When monoclinic Rb₂ThF₇ (space group C2/c) is calculated with DFT-r2SCAN, the magnetic moment is 0.10 μB/atom.
When trigonal AgCo$_{4}$Ni$_{3}$ (space group P3m1, No. 156) (biaxially strained by -2.25% in the (0001) plane, cell otherwise fixed) is calculated with DFT-r2SCAN, the magnetic moment is 1.11 μB/atom.
When trigonal Fe$_{10}$Si$_{6}$B (space group P$\bar{3}$1m, No. 162) is calculated with DFT-r2SCAN, the magnetic moment is 1.01 μB/atom.
We ran DFT-r2SCAN on rhombohedral Ta$_{3}$Ru$_{2}$ (space group R$\bar{3}$m, No. 166) and found that its magnetic moment is 0.00 μB/atom.
When K3Pd8Hg (space group P63/mmc) is calculated with DFT-r2SCAN, the magnetic moment is 0.00 μB/atom.
When TiAgAuIn (space group I-4m2) is calculated with DFT-r2SCAN, the magnetic moment is 0.00 μB/atom.
When ScZrCoZn (space group P4mm) (+4.5% shear strain between [001] and [100]) is calculated with DFT-HSE06, the magnetic moment is 0.24 μB/atom.
When K2FeRuO6 (space group R-3m) (2 + 2 superlattice) is calculated with DFT-PBEsol, the magnetic moment is 0.36 μB/atom.